PBEsol with spin–orbit coupling predicts that Y₂Au (No. 62) has a bulk resistivity at room temperature of 100.0 μΩ-cm.

DFT (PBEsol) gives PtV2Si2 (P4/mbm) a bulk resistivity at room temperature of 58.3 μΩ-cm.

DFT (PBEsol) predicts that Ti₂HfMoC₄ (No. 10) has a bulk resistivity at room temperature of 34.8 μΩ-cm.

DFT (PBEsol) predicts that Ta4GaC2P (P-6m2) has a bulk resistivity at room temperature of 19.7 μΩ-cm.

DFT (PBEsol) gives ScIr₂In (No. 123) a bulk resistivity at room temperature of 9.7 μΩ-cm.

DFT (r2SCAN) gives TiMoSi (No. 46) a bulk resistivity at room temperature of 53.8 μΩ-cm.

DFT (PBEsol) predicts that CrIr3 (Pm-3m) has a bulk resistivity at room temperature of 8.4 μΩ-cm.

DFT (PBEsol) predicts that BaRhCu₂ (No. 160) has a bulk resistivity at room temperature of 13.2 μΩ-cm.